DFT results

InAl(BO₃)₂ (R3̄)
functional: r²SCAN
isochoric heat capacity (50 K): 11 J/(mol K)
isochoric heat capacity (100 K): 42 J/(mol K)
isochoric heat capacity (200 K): 106 J/(mol K)
isochoric heat capacity (298 K): 148 J/(mol K)
isochoric heat capacity (600 K): 208 J/(mol K)
isochoric heat capacity (1000 K): 232 J/(mol K)